Simulation summary

Formula	Symmetry	Method	Result
NiV2Se4S2	C2/m, #12	r2SCAN+rVV10	imaginary part of the dielectric constant due to interband transitions at 3 eV 13; imaginary part of the dielectric constant due to interband transitions at 5 eV 8.5
Ti4VSi3	I4/mcm, #140	DFT-r2SCAN	imaginary part of the dielectric constant due to interband transitions at 3 eV 16; imaginary part of the dielectric constant due to interband transitions at 5 eV 8.5
MgPt2O6	P-31m, #162	DFT-r2SCAN	imaginary part of the dielectric constant due to interband transitions at 0.5 eV 25; imaginary part of the dielectric constant due to interband transitions at 0.75 eV 14; imaginary part of the dielectric constant due to interband transitions at 1 eV 5.5; imaginary part of the dielectric constant due to interband transitions at 1.25 eV 1.4; imaginary part of the dielectric constant due to interband transitions at 1.5 eV 1.1; imaginary part of the dielectric constant due to interband transitions at 2 eV 2.4
ScNiRuIn	F-43m, #216	DFT-r2SCAN	imaginary part of the dielectric constant due to interband transitions at 3 eV 13; imaginary part of the dielectric constant due to interband transitions at 5 eV 8.4
HfTi3C2S2	P3m1	DFT-r2SCAN	imaginary part of the dielectric constant due to interband transitions at 0.5 eV 57; imaginary part of the dielectric constant due to interband transitions at 0.75 eV 48; imaginary part of the dielectric constant due to interband transitions at 1 eV 35; imaginary part of the dielectric constant due to interband transitions at 1.25 eV 28; imaginary part of the dielectric constant due to interband transitions at 1.5 eV 17; imaginary part of the dielectric constant due to interband transitions at 2 eV 12
Ba2CaPd4In3	P-4m2	DFT-r2SCAN	imaginary part of the dielectric constant due to interband transitions at 0.5 eV 65; imaginary part of the dielectric constant due to interband transitions at 0.75 eV 34; imaginary part of the dielectric constant due to interband transitions at 1 eV 28; imaginary part of the dielectric constant due to interband transitions at 1.25 eV 26; imaginary part of the dielectric constant due to interband transitions at 1.5 eV 18; imaginary part of the dielectric constant due to interband transitions at 2 eV 10
La4Te3S	Cmmm, #65	r2SCAN+rVV10	imaginary part of the dielectric constant due to interband transitions at 3 eV 3.6; imaginary part of the dielectric constant due to interband transitions at 5 eV 8.0
FeNi3	Pmmm, #47	DFT-r2SCAN	imaginary part of the dielectric constant due to interband transitions at 0.5 eV 29; imaginary part of the dielectric constant due to interband transitions at 0.75 eV 22; imaginary part of the dielectric constant due to interband transitions at 1 eV 28; imaginary part of the dielectric constant due to interband transitions at 1.25 eV 32; imaginary part of the dielectric constant due to interband transitions at 1.5 eV 30; imaginary part of the dielectric constant due to interband transitions at 2 eV 28